Computed values

hexagonal SnAuLa (space group P63mc) was studied in r²SCAN, where its exothermicity of the N2 uptake reaction equals 1.34 eV per molecule and its relative mass taken up as N2 in the first step equals 1.5 %.